According to HSE06, CeTiGe [I4/mmm] has a net moment per formula unit of 3.03 μB.

According to r²SCAN, Y5N4 [I4/m] has a net magnetic moment of 0.00 μB per formula unit.

At the r²SCAN level, GeV4Te4S4 [F-43m] shows a total spin moment of 0.00 μB/formula unit.

According to HSE06, SrTa2N4 [P2_1] has a total magnetization per formula unit of 0.00 μ_B.

According to PBE, LuRh3CdIn [P3m1] has a net moment per formula unit of 0.00 μB.

At the rev-vdW-DF2 level, Sb6Te13 [R-3m] shows a net moment of 0.00 μB/formula unit.

According to r²SCAN, KNb2VO8 [Pmmn] has a total magnetic moment of 0.01 μB per formula unit.

According to PBE+U, Co4GaAlO7 [P6_3/mmc] has a magnetic moment of 0.00 μB per formula unit.